Compound	Space group	Theory	Unit cell volume [Å³]	Number of formula units Z
Ti2Ir	I4/mmm	r2SCAN	91.44	2